{"formula": "Mn2BN", "sg": "P-6m2", "xc": "r2SCAN", "shear modulus of elasticity [GPa]": 214, "elastic modulus [GPa]": 532}
{"formula": "Rb3W2Cl9", "sg": "P63/mmc", "xc": "r²SCAN+U+rVV10", "shear modulus of elasticity [GPa]": 8.4, "elastic modulus [GPa]": 21.9, "Poisson ratio (ν)": 0.30, "calculated density [g/cm3]": 4.14, "bulk modulus of elasticity [GPa]": 18.1, "universal anisotropy index A^U": 0.89}
{"formula": "In7Au9Th8", "sg": "F-43m", "xc": "r2SCAN", "shear modulus of elasticity [GPa]": 30, "elastic modulus [GPa]": 81}
{"formula": "GdWB4", "sg": "Pbam", "xc": "r2SCAN", "shear modulus of elasticity [GPa]": 204, "elastic modulus [GPa]": 470, "Poisson ratio (ν)": 0.15, "calculated density [g/cm3]": 9.91, "bulk modulus of elasticity [GPa]": 225, "universal anisotropy index A^U": 0.05}
{"formula": "Ti2Mn2FeAl", "sg": "Cmcm", "xc": "r2SCAN", "shear modulus of elasticity [GPa]": 65, "elastic modulus [GPa]": 160}
{"formula": "InLa2", "sg": "P-6m2", "xc": "r2SCAN", "shear modulus of elasticity [GPa]": 19.2, "elastic modulus [GPa]": 49.8, "Poisson ratio (ν)": 0.30, "calculated density [g/cm3]": 6.53, "bulk modulus of elasticity [GPa]": 41.0, "universal anisotropy index A^U": 0.41}
{"formula": "Ti4CdCu3O12", "sg": "Im-3", "xc": "r2SCAN", "shear modulus of elasticity [GPa]": 112, "elastic modulus [GPa]": 288, "Poisson ratio (ν)": 0.29, "calculated density [g/cm3]": 5.66, "bulk modulus of elasticity [GPa]": 232, "universal anisotropy index A^U": 0.11}
{"formula": "ScFeCo", "sg": "Imma", "xc": "r2SCAN", "shear modulus of elasticity [GPa]": 65.9, "elastic modulus [GPa]": 169, "Poisson ratio (ν)": 0.28, "calculated density [g/cm3]": 6.21, "bulk modulus of elasticity [GPa]": 130, "universal anisotropy index A^U": 0.44}
{"formula": "VO2(B)", "xc": "r²SCAN+U", "shear modulus of elasticity [GPa]": 63, "elastic modulus [GPa]": 169}
{"formula": "Zn3Ni4Ti", "sg": "Pmma", "xc": "r2SCAN", "shear modulus of elasticity [GPa]": 66, "elastic modulus [GPa]": 175}
{"formula": "AlV2C", "sg": "R3m", "xc": "r2SCAN", "shear modulus of elasticity [GPa]": 136, "elastic modulus [GPa]": 328, "Poisson ratio (ν)": 0.21, "calculated density [g/cm3]": 4.94, "bulk modulus of elasticity [GPa]": 186, "universal anisotropy index A^U": 0.12, "lab value": "AlV2C (211 MAX phase, P63/mmc): Poisson's ratio 0.2; AlV2C (MAX phase, P63/mmc): density 4.87 g/cm³ (single crystal, theoretical density from lattice constants), bulk modulus 201 GPa; AlV2C (P63/mmc): shear modulus 116 GPa, Young's modulus 277 GPa (polycrystal, sound velocity)"}
{"formula": "MnGdGe", "sg": "P4/nmm", "xc": "r2SCAN", "shear modulus of elasticity [GPa]": 56, "elastic modulus [GPa]": 135}
{"formula": "AlMo(BO3)2", "sg": "R32", "xc": "r²SCAN+U", "shear modulus of elasticity [GPa]": 110, "elastic modulus [GPa]": 281}
{"formula": "cubic perovskite PdRbF3", "xc": "r2SCAN", "shear modulus of elasticity [GPa]": 30.3, "elastic modulus [GPa]": 80.2, "Poisson ratio (ν)": 0.32, "calculated density [g/cm3]": 5.20, "bulk modulus of elasticity [GPa]": 75.1, "universal anisotropy index A^U": 1.7, "lab value": "density 5.16 g/cm³ (cubic perovskite, single crystal, pycnometry)"}
{"formula": "PHSF2", "sg": "P21/c", "xc": "r²SCAN+rVV10", "shear modulus of elasticity [GPa]": 6.3, "elastic modulus [GPa]": 15.7, "Poisson ratio (ν)": 0.24, "calculated density [g/cm3]": 2.15, "bulk modulus of elasticity [GPa]": 9.9, "universal anisotropy index A^U": 1.4}
{"formula": "Mo3NiB3", "sg": "Cmcm", "xc": "r2SCAN", "shear modulus of elasticity [GPa]": 202, "elastic modulus [GPa]": 501}
{"formula": "Al2SrTe4", "sg": "Fddd", "xc": "r²SCAN+rVV10", "shear modulus of elasticity [GPa]": 18, "elastic modulus [GPa]": 45}
{"formula": "TiCrAgS4", "sg": "P2/m", "xc": "r2SCAN", "shear modulus of elasticity [GPa]": 20.3, "elastic modulus [GPa]": 54.7, "Poisson ratio (ν)": 0.35, "calculated density [g/cm3]": 4.21, "bulk modulus of elasticity [GPa]": 57.6, "universal anisotropy index A^U": 6.4}
{"formula": "Sn6V6Zr", "sg": "P6/mmm", "xc": "r2SCAN", "shear modulus of elasticity [GPa]": 86.6, "elastic modulus [GPa]": 206, "Poisson ratio (ν)": 0.19, "calculated density [g/cm3]": 7.76, "bulk modulus of elasticity [GPa]": 111, "universal anisotropy index A^U": 0.03}
{"formula": "Tc3W3RbCsSb3Se3", "sg": "P21/m", "xc": "r²SCAN+rVV10", "shear modulus of elasticity [GPa]": 17, "elastic modulus [GPa]": 44}
{"formula": "Zn2RhLa2", "sg": "C2/m", "xc": "r2SCAN", "shear modulus of elasticity [GPa]": 18.1, "elastic modulus [GPa]": 49.2, "Poisson ratio (ν)": 0.36, "calculated density [g/cm3]": 6.96, "bulk modulus of elasticity [GPa]": 56.4, "universal anisotropy index A^U": 0.56}
{"formula": "Zr5Mg2O12", "sg": "P-1", "xc": "r2SCAN", "shear modulus of elasticity [GPa]": 76.0, "elastic modulus [GPa]": 200, "Poisson ratio (ν)": 0.32, "calculated density [g/cm3]": 5.20, "bulk modulus of elasticity [GPa]": 183, "universal anisotropy index A^U": 0.51}
{"formula": "W31Hf", "sg": "Fm-3m", "xc": "r2SCAN", "shear modulus of elasticity [GPa]": 156, "elastic modulus [GPa]": 401}
{"formula": "Al3ZnSc2", "sg": "P63/mmc", "xc": "r2SCAN", "shear modulus of elasticity [GPa]": 68.3, "elastic modulus [GPa]": 164, "Poisson ratio (ν)": 0.20, "calculated density [g/cm3]": 3.72, "bulk modulus of elasticity [GPa]": 92.5, "universal anisotropy index A^U": 0.03}
{"formula": "Ti2WO6", "sg": "C2/m", "xc": "r²SCAN+U", "shear modulus of elasticity [GPa]": 117, "elastic modulus [GPa]": 301, "Poisson ratio (ν)": 0.29, "calculated density [g/cm3]": 6.49, "bulk modulus of elasticity [GPa]": 230, "universal anisotropy index A^U": 0.55}
{"formula": "Al2Au4La3", "sg": "C2/m", "xc": "r2SCAN", "shear modulus of elasticity [GPa]": 20.4, "elastic modulus [GPa]": 56.6, "Poisson ratio (ν)": 0.38, "calculated density [g/cm3]": 9.76, "bulk modulus of elasticity [GPa]": 79.3, "universal anisotropy index A^U": 2.4}
{"formula": "Al6GaHf", "sg": "Cmmm", "xc": "r2SCAN", "shear modulus of elasticity [GPa]": 47.1, "elastic modulus [GPa]": 121, "Poisson ratio (ν)": 0.28, "calculated density [g/cm3]": 5.07, "bulk modulus of elasticity [GPa]": 92.7, "universal anisotropy index A^U": 1.4}
{"formula": "PtHfCa", "sg": "P4/nmm", "xc": "r²SCAN+rVV10", "shear modulus of elasticity [GPa]": 29, "elastic modulus [GPa]": 76}
{"formula": "trirutile MgBi2O6", "xc": "r2SCAN", "shear modulus of elasticity [GPa]": 70.2, "elastic modulus [GPa]": 181, "Poisson ratio (ν)": 0.29, "calculated density [g/cm3]": 7.81, "bulk modulus of elasticity [GPa]": 139, "universal anisotropy index A^U": 1.7}
{"formula": "NbNiTe5", "sg": "Cmcm", "xc": "r²SCAN+rVV10", "shear modulus of elasticity [GPa]": 18.3, "elastic modulus [GPa]": 47.2, "Poisson ratio (ν)": 0.29, "calculated density [g/cm3]": 7.04, "bulk modulus of elasticity [GPa]": 31.8, "universal anisotropy index A^U": 7.0}
{"formula": "Ga3Co6Fe", "sg": "P21/m", "xc": "r2SCAN", "shear modulus of elasticity [GPa]": 93, "elastic modulus [GPa]": 241}
{"formula": "C16H12K2N4O22U", "sg": "P-1", "xc": "r²SCAN+U", "shear modulus of elasticity [GPa]": 8.8, "elastic modulus [GPa]": 22.6, "Poisson ratio (ν)": 0.29, "calculated density [g/cm3]": 2.36, "bulk modulus of elasticity [GPa]": 12.2, "universal anisotropy index A^U": 6.8}